First-principles data

* potassium bismuth telluride (KBiTe$_{2}$) [R$\bar{3}$m]: HSE06 calculated least direct gap 1.89 eV, calculated band gap with spin-orbit coupling 0.82 eV
* baddeleyite-type scandium oxide fluoride: r2SCAN bulk over shear modulus 2.26, longitudinal sound speed 8.00 km/s, transverse sound speed 4.23 km/s, mean sound speed 4.72 km/s, Debye temperature 624 K, minimum lattice thermal conductivity 1.8 W/(m K)
* 6H-carborundum, -1% isotropic strain within the (10$\bar{1}$0) plane: PBEsol lowest optical phonon at the zone centre (negative if imaginary) 138.7 cm⁻¹, mean electronic relative permittivity 7.143, long-wavelength refractive index (mean over directions) 2.673 [measured: unstrained SiC (6H, P63mc): electronic permittivity = 6.52, refractive index = 2.7]
* niobium(IV) sulfide, two-dimensional structure: rVV10 (remark: without LO-TO splitting) highest zone-center phonon frequency 380 cm⁻¹